Task: estimate the r2SCAN+rVV10 result for HgBeTe2 in P-4m2.
Answer: energy above the convex hull 52 meV atom⁻¹, cohesive energy Ec 2.67 eV atom⁻¹, density 6.88 g/cm³ and spin-orbit-corrected formation energy per atom -0.264 eV atom⁻¹

Task: estimate the r2SCAN+rVV10 result for La6SbP4 in Cmcm, orthorhombic.
Answer: energy above the convex hull 0.0 meV atom⁻¹, cohesive energy Ec 5.49 eV atom⁻¹, density 5.45 g/cm³ and spin-orbit-corrected formation energy per atom -1.643 eV atom⁻¹

Q: What does r²SCAN give for low-temperature argyrodite Li6AsS5I?
A: The energy above the convex hull is 0.0 meV atom⁻¹, the cohesive energy Ec is 3.33 eV atom⁻¹, the density is 2.50 g/cm³ and the spin-orbit-corrected formation energy per atom is -1.148 eV atom⁻¹.

Q: What does r²SCAN give for Rb2AuNpO6 in I4/mmm?
A: The energy above the convex hull is 21 meV atom⁻¹, the cohesive energy Ec is 4.55 eV atom⁻¹, the density is 7.05 g/cm³ and the spin-orbit-corrected formation energy per atom is -1.966 eV atom⁻¹.

Q: What does r2SCAN+rVV10 give for lithium barium yttrium bromide (LiBaYBr6) in P-31c, trigonal?
A: The energy above the convex hull is 38 meV atom⁻¹, the cohesive energy Ec is 4.04 eV atom⁻¹ and the density is 3.92 g/cm³.

Task: estimate the r2SCAN+rVV10 result for Fr3O4At in Imm2.
Answer: energy above the convex hull 17 meV atom⁻¹, density 7.35 g/cm³ and spin-orbit-corrected formation energy per atom -1.098 eV atom⁻¹

Task: estimate the r²SCAN result for AcCrPuO6 in P-31c.
Answer: energy above the convex hull 164 meV atom⁻¹, cohesive energy Ec 5.98 eV atom⁻¹, density 7.72 g/cm³ and spin-orbit-corrected formation energy per atom -2.983 eV atom⁻¹

Q: What does r²SCAN give for Ca2VO7As in Cm, monoclinic?
A: The energy above the convex hull is 0.0 meV atom⁻¹, the cohesive energy Ec is 5.52 eV atom⁻¹ and the density is 3.30 g/cm³.

Q: What does r²SCAN give for CuCo4AlSe8 in F-43m?
A: The energy above the convex hull is 16 meV atom⁻¹, the cohesive energy Ec is 3.78 eV atom⁻¹ and the density is 6.23 g/cm³.

Task: estimate the r2SCAN+rVV10 result for gadolinium osmium chloride (Gd4OsCl4) in C2/c, monoclinic.
Answer: energy above the convex hull 0.0 meV atom⁻¹, cohesive energy Ec 5.19 eV atom⁻¹, density 6.62 g/cm³ and spin-orbit-corrected formation energy per atom -1.739 eV atom⁻¹

Task: estimate the r2SCAN+rVV10 result for C5H11NO in Fdd2, orthorhombic.
Answer: energy above the convex hull 107 meV atom⁻¹, cohesive energy Ec 4.26 eV atom⁻¹ and density 1.21 g/cm³

Task: estimate the r2SCAN+rVV10 result for PuHg3Se2Cl6 in C2/m, monoclinic.
Answer: energy above the convex hull 61 meV atom⁻¹, cohesive energy Ec 2.79 eV atom⁻¹, density 5.96 g/cm³ and spin-orbit-corrected formation energy per atom -1.199 eV atom⁻¹

Task: estimate the r2SCAN+rVV10 result for barium telluride (Ba2Te3) in P-1, triclinic.
Answer: energy above the convex hull 72 meV atom⁻¹, cohesive energy Ec 4.03 eV atom⁻¹, density 5.24 g/cm³ and spin-orbit-corrected formation energy per atom -1.627 eV atom⁻¹

Task: estimate the r²SCAN result for YSO5H in P21/c, monoclinic.
Answer: energy above the convex hull 0.0 meV atom⁻¹, cohesive energy Ec 5.24 eV atom⁻¹ and density 3.79 g/cm³

Task: estimate the r2SCAN+rVV10 result for ordered Cs1.5Na0.5Te in Ibam, orthorhombic.
Answer: energy above the convex hull 47 meV atom⁻¹, cohesive energy Ec 2.61 eV atom⁻¹, density 3.97 g/cm³ and spin-orbit-corrected formation energy per atom -1.198 eV atom⁻¹

Q: What does r²SCAN give for actinium magnesium aluminum sulfide (Ac3MgAlS7) in P63, hexagonal?
A: The energy above the convex hull is 0.0 meV atom⁻¹, the cohesive energy Ec is 5.24 eV atom⁻¹, the density is 5.31 g/cm³ and the spin-orbit-corrected formation energy per atom is -2.186 eV atom⁻¹.

Task: estimate the r2SCAN+U result for copper cobalt oxide (Cu2CoO4) in Fd-3m, cubic (remark: One compound that might be among its lowest competing phases, Cu5Co19O32 (structure by analogy, space group R3m, with 56 atoms in its primitive cell), went uncalculated, so the energy above the hull may be too low).
Answer: energy above the convex hull 19 meV atom⁻¹

Task: estimate the r²SCAN result for SrB2O4 in P21/c, monoclinic.
Answer: energy above the convex hull 0.0 meV atom⁻¹, cohesive energy Ec 6.57 eV atom⁻¹ and density 4.08 g/cm³

Q: What does r2SCAN+rVV10 give for cesium sodium magnesium iodide (Cs3Na3MgI8) in R-3m, rhombohedral?
A: The energy above the convex hull is 62 meV atom⁻¹, the cohesive energy Ec is 2.78 eV atom⁻¹, the density is 3.81 g/cm³ and the spin-orbit-corrected formation energy per atom is -1.485 eV atom⁻¹.

Task: estimate the r²SCAN result for calcium zirconium titanium oxide (Ca2ZrTiO6) in P21/c, monoclinic.
Answer: energy above the convex hull 13 meV atom⁻¹, cohesive energy Ec 6.67 eV atom⁻¹ and density 4.36 g/cm³

Task: estimate the r²SCAN result for SnMg2SiN4 in I-42m, tetragonal.
Answer: energy above the convex hull 74 meV atom⁻¹, cohesive energy Ec 4.67 eV atom⁻¹, density 4.33 g/cm³ and spin-orbit-corrected formation energy per atom -0.859 eV atom⁻¹

Q: What does r²SCAN give for RbLu(SeO3)2 in P63mc?
A: The energy above the convex hull is 0.0 meV atom⁻¹, the cohesive energy Ec is 4.63 eV atom⁻¹ and the density is 4.82 g/cm³.

As measured, FeCuO2 (delafossite, R-3m) has a density of 5.52 g/cm³ (calculated from cell of artificial material, X-ray density).
Q: What does r2SCAN+U give for 2H-FeCuO2 in P63/mmc, hexagonal?
A: The energy above the convex hull is 12 meV atom⁻¹ and the density is 5.50 g/cm³.

Q: What does r2SCAN+U give for potassium nickel plutonium fluoride (KNiPuF6) in P312, trigonal?
A: The energy above the convex hull is 155 meV atom⁻¹ and the density is 4.75 g/cm³.